First-principles data

DFT-r2SCAN gives lithium cyanide (space group Pmmn) a unit cell volume (Z = 2) of 71.34 Å³ and a volume per atom of 11.89 Å³.
DFT-HSE06 gives L10 MnRh (space group P4/mmm) a unit-cell volume of 29.32 Å³ and a number of atoms in the cell of 2.
DFT-PBEsol predicts that Zr5Mo2 (space group I4/mmm) has a volume of the conventional unit cell (Z = 2) of 280.4 Å³ and a volume per atom of 20.03 Å³.
DFT-r2SCAN gives InAl<sub>2</sub>N<sub>3</sub> (space group P3m1) a unit cell volume of 72.35 Å³, a number of atoms in the cell of 6 and a volume per atom of 12.06 Å³.
DFT-r2SCAN gives Ti2NiIr9 (space group P4/mmm) a conventional cell volume of 168.1 Å³ and a number of formula units Z of 1.
DFT-PBE predicts that rutile SnO2 (space group P42/mnm) has a cell volume of 74.92 Å³ and a number of atoms in the cell of 6.
PBEsol+D3 predicts that CdIn<sub>2</sub>SnO<sub>6</sub> (space group R-3) has a unit cell volume (hexagonal axes) of 404.5 Å³, a number of formula units Z of 3 and a volume per atom of 13.48 Å³.
r2SCAN+D3(BJ) predicts that AsSeCl (space group P3m1) has a unit cell volume (3 atoms) of 71.60 Å³ and a volume per atom of 23.87 Å³.
DFT-r2SCAN gives Ba8In2Sn (space group C2/m) a unit cell volume of 1032 Å³ and a number of atoms in the cell of 22.
DFT-PBEsol predicts that SnGeSe<sub>2</sub> (space group P4/mmm) has a cell volume of 95.68 Å³, a number of formula units Z of 1 and a volume per atom of 23.92 Å³.
r2SCAN+rVV10 gives ScSbTe (space group Pnma) a unit-cell volume (Z = 4) of 302.4 Å³.
DFT (LDA) predicts that SnSe (space group Fmm2) (remark: doubtful) has a unit cell volume (16 atoms) of 426.9 Å³.
DFT-r2SCAN gives InGaAsSb (space group P3m1) a conventional cell volume of 114.7 Å³, a number of formula units Z of 1 and a volume per atom of 28.68 Å³.
r2SCAN+rVV10 predicts that CuMnInSe<sub>3</sub> (space group Cm) has a volume of the unit cell of 291.8 Å³ and a number of formula units Z of 2.
BEEF-vdW predicts that Ti<sub>3</sub>NbSi<sub>2</sub> (space group Cmcm) has a unit-cell volume of 376.3 Å³ and a number of formula units Z of 4.
DFT-r2SCAN predicts that ZnAu2GeS4 (space group P-4) has a unit-cell volume (8 atoms) of 232.2 Å³ and a volume per atom of 29.03 Å³.